Simulation summary

Within HSE06, electrons trapped by the film itself in amorphous LaAlO3 (mean over sites) (remark: this method missed its lab check; a learned potential made the glass; only 2 of 6 sites gave a value) is found to have an unrelaxed charge transition level from E_VBM, -1 → -2 in the -1 geometry of 6.03 eV and a vertical (Franck–Condon) -1 → -2 transition level below the CBM of -0.76 eV.

Within HSE06, vanadium replacing Zr in amorphous O66.67Si16.67Zr16.67 (mean over sites) (remark: this method missed its lab check; a learned potential made the glass; only 3 of 6 sites gave a value; often inside a band) is found to have an unrelaxed charge transition level from E_VBM, -1 → -2 in the -1 geometry of 6.03 eV and a vertical (Franck–Condon) -1 → -2 transition level below the CBM of -0.40 eV.